DFT results

Formula, Symmetry, System, Method, Result, observed
Ba2AlO3F, No. 129, -, r2SCAN, Vzz(Al) 0.35 ×10²¹ V/m²; ηQ(Al) 0.00; Al quadrupolar coupling constant CQ (absolute value) 1.25 MHz; highest Al NQR frequency 0.375 MHz; Vzz(F) 0.084 ×10²¹ V/m²; ηQ(F) 0.00, -
Au3Ag, I4/mmm, -, PBEsol, bulk resistivity at room temperature 2.8 μΩ-cm, -
MgCdSSe, P3m1, -, PBEsol, frequency of the lowest Γ-point optical mode (negative values denote imaginary frequencies) 26.70 1/cm, -
HfZrSe2Te2, No. 164, under biaxial strain of -0.5% in the (0001) plane, r2SCAN+rVV10, theoretical energy band gap 0.00 eV, -
La2Ti2SiO9, No. 12, -, r2SCAN, net spin moment 0.00 μB/atom, -
Sb17S27, No. 1, -, r2SCAN+rVV10, DOS(EF) (with SOC) 0.22 per eV per atom, -
Bi4Si3O12, I-43d, holes, r2SCAN + spin-orbit coupling, maximum S²σ/τ at 300 K 8.5 ×10¹⁰ W/(m K² s); maximum S²σ/τ at 600 K 14 ×10¹⁰ W/(m K² s); maximum S²σ/τ at 900 K 16 ×10¹⁰ W/(m K² s), -
Cs3MnBr5, I4/mcm, -, r2SCAN+U+rVV10, hull distance 13 meV atom⁻¹; density 4.10 g/cm3, "density = 3.95 g/cm³ (Cs3CoCl5 type, X-ray density, X-ray powder diffraction)"
Rb3Ca2Cl7, No. 139, -, r2SCAN+rVV10, electron density-of-states effective mass 0.46 m_e; conduction-band effective DOS at 300 K 7.7e+18 per cm³; energy difference between the first and second conduction bands 0.35 eV; hole eff. mass 4.6 m_e; valence band DOS mass 5.9 m_e; effective valence band density of states (300 K) 3.6e+20 per cm³, -
CuMnTeO6, No. 102, temperature: 600 K, r2SCAN+U, phonon frequency below which 50% of the heat is carried 97 1/cm; phonon frequency below which 90% of the heat is carried 233 1/cm, -
TlGdSe4, No. 125, -, r2SCAN+rVV10, electron density-of-states effective mass 1.1 m_e; conduction-band effective DOS at 300 K 2.9e+19 per cm³; energy separation to the next conduction band of the same spin 0.11 eV; hole eff. mass 0.51 m_e; valence band DOS mass 1.4 m_e; effective valence band density of states (300 K) 4.1e+19 per cm³, -
Cs2AuCdI, No. 129, at 8 GPa, PET-OMat-S (machine-learned potential), frequency of the lowest Γ-point optical mode (negative values denote imaginary frequencies) 18.29 1/cm, -
MgIn2Te4, No. 111, -, RS-DDH+SOC, theoretical energy band gap 1.41 eV, -
K8Sb2Se, No. 71, -, HSE06, theoretical energy band gap 1.07 eV, -
Sr3GeO, No. 221, in the Ca3GeO lattice, SOGGA, frequency of the lowest Γ-point optical mode (negative values denote imaginary frequencies) 57.82 1/cm, -
CoMoPoO6, P21212, -, HSE06, theoretical energy band gap 3.03 eV, -